We ran r2SCAN on Bi3AlO6 [Cmc2_1] and found that its mean electronic permittivity is 5.56.
We ran MACE-MPA-0 (machine-learned potential) on Ti3CuAl2 [P4/mmm] and found that its lowest optical phonon at the zone centre (negative if imaginary) is 115.3 cm⁻¹.
When Ti3NbPd2 [P4/mmm] is calculated with r2SCAN, the volume is 16 Å³ per atom.
When MgInGaO4 [R3m] is calculated with r2SCAN, the electronic permittivity by r2SCAN is 3.67.
When the Zn2SnSiAs4 (101) surface [I-4] (Zn termination above As, from the bulk band edges) is calculated with HSE06, the surface electron affinity is 3.9 eV.
We ran PBEsol on Cd3Zn4S7 [R3m] and found that its volume is 21 Å³ per atom.
We ran r2SCAN on Ru2TiGe [Fm-3m] and found that its density is 9.73 g/cm³, its energy above competing phases is -208 meV/atom and its cohesive energy is 6.05 eV/atom.
We ran r2SCAN+rVV10 on C14H17NO6S [P-1] and found that its nearest neighbours (H–O) is 1.01 Å, its nearest neighbours (H–N) is 1.02 Å, its nearest neighbours (C–H) is 1.08 Å, its nearest neighbours (C–O) is 1.23 Å, its nearest neighbours (C–C) is 1.34 Å and its nearest neighbours (O–S) is 1.43 Å.
When SbSBr [Pnma] (geometry: r2SCAN-rVV10) is calculated with HSE06 with spin-orbit coupling, the theoretical band gap is 2.3 eV. Measurements on it find a band gap of 2.2 eV (single crystal, photoconductivity spectrum).
When MnPt3 [P63/mmc] is calculated with r2SCAN, the states at Fermi level with spin-orbit coupling is 0.71 per eV per atom and the cohesive energy with spin-orbit coupling is 5.12 eV/atom.
When Sc35GeN31 [P4mm] is calculated with r2SCAN, the theoretical band gap is 0.0 eV.
We ran r2SCAN with HSE06's shift on a-Si0.22Te0.78O2 (remark: a learned potential made the glass) and found that its theoretical Tauc gap is 3.561 eV and its refractive index at 633 nm is 2.051.
When Ba6IrIn2 [P2_1/c] is calculated with r2SCAN, the elastic constant (C44) is 11.1 GPa, the elastic constant (C55) is 9.5 GPa, the elastic constant (C66) is 8.9 GPa, the elastic constant (C15) is -0.6 GPa, the elastic constant (C25) is -0.1 GPa and the elastic constant (C35) is 0.1 GPa.
We ran HISS on Mg4IrCu [I422] (under 5 GPa pressure) and found that its density of states within about 0.2 eV of the Fermi level is 0.121 states/eV per atom.
We ran r2SCAN on La3Sc5O12 [Ia-3d] (at 300 K) and found that its frequency below which heat is carried (50%) is 45 cm-1 and its frequency below which heat is carried (90%) is 118 cm-1.
We ran r2SCAN on a N–B defect pair (N_C–B_C) in zinc blende SiC and found that its transition level above valence band (+1/0) is 0.06 eV.
We ran r2SCAN on MgH2Se2O8 [P2_1/c] and found that its quadrupole coupling size (H) is 0.200 MHz, its highest NQR line (H) is 0.160 MHz, its field gradient Vzz (Se) is 7.88 ×10²¹ V/m² and its field gradient's asymmetry (Se) is 0.33.
We ran LDA on a (100)-oriented slab of Mg2LaZn2 (about 9 Å thick, orientation given in the ordered crystal's axes, with cerium in place of the outermost lanthanum) and found that its density of states within about 0.2 eV of the Fermi level is 1.812 states/eV per atom, its spin polarisation near the Fermi level is 55.19 % and its largest spin moment on one atom is 0.941 μB.
When NaBa3Ta2O9 [P-3m1] is calculated with HSE06, the density of states within about 0.4 eV of the Fermi level is 0.503 states/eV per atom.
When Zn2GeO4 [Imma] is calculated with r2SCANh, the theoretical band gap is 2.7 eV. When Zn2GeO4 (R-3) is measured, the band gap is 4.68 eV.
When W2MoSi6 [Fmmm] is calculated with HSE06, the theoretical band gap is 0.0 eV.
We ran r2SCAN+rVV10 on FeCoPtNi [I-4m2] and found that its density of states within about 0.2 eV of the Fermi level is 0.596 states/eV per atom, its mean Fermi velocity is 4.012 10⁵ m/s, its spin polarisation near the Fermi level is -54.07 % and its largest spin moment on one atom is 3.155 μB.
When Mn4CoRu3 [P4/mmm] is calculated with r2SCAN, the states at the Fermi level per eV per atom of its element (Mn 3d) is 0.35, the states at the Fermi level per eV per atom of its element (Co 3d) is 0.33 and the states at the Fermi level per eV per atom of its element (Ru 4d) is 0.80.
We ran r2SCAN on Zn2AuInO4 [R-3m] and found that its density is 7.96 g/cm³, its energy above competing phases is 7 meV/atom and its cohesive energy is 3.93 eV/atom.
When LaB [R-3m] is calculated with r2SCAN+rVV10, the theoretical band gap is 0.0 eV.
When C16H13BrFN3O2S [P-1] is calculated with r2SCAN+rVV10, the mean Bader charge (F) is -0.70 e.
We ran r2SCAN+DMFT at 600 K, paramagnetic on KSrNbVO6 [I4_122] (double counting: following, bands: r2scan, kelvin: 600) and found that its paramagnet's gap by DMFT is 0.0 eV, its paramagnet's largest lasting local moment along one axis by DMFT is 0.62 μB and its largest instantaneous local moment along one axis by DMFT is 1.56 μB.
When Ti4Ta2C5F [C2/m] is calculated with r2SCAN, the density is 8.07 g/cm³, the cohesive energy is 7.33 eV/atom and the states at Fermi level is 0.264 per eV per atom.
When MgB4 [Pnma] is calculated with r2SCAN+rVV10, the density is 2.54 g/cm³, the energy above competing phases is -1 meV/atom and the cohesive energy is 5.56 eV/atom. In the lab, MgB4 (Pnma) shows a density of 2.495 g/cm³ (pycnometry).
When CeZr2GeO8 [I-42m] is calculated with the Bethe-Salpeter equation (on r2SCAN's bands), the binding energy of the lowest singlet exciton by the Bethe-Salpeter equation is 0.760 eV, the height of the lowest singlet exciton above the lowest triplet is 72.3 meV, the best-polarised oscillator strength of the first bright exciton is 0.9 per nm³, the total oscillator strength of the first bright exciton is 0.57 per nm³, the separation of the lowest singlet from the first that isn't dark is 0.000 meV and the height of the first bright exciton above the lowest singlet is 66 meV.
We ran r2SCAN on Ca2Fe3Si4 [Cmcm] and found that its shear modulus is 59 GPa and its Young's modulus is 146 GPa.
When ZnIn2GeN4 [I-42m] is calculated with r2SCAN, the strongest infrared line is 529 cm-1, the strongest infrared line's intensity is 2631 km/mol, the total infrared intensity is 7655 km/mol and the highest polar longitudinal frequency is 715 cm-1.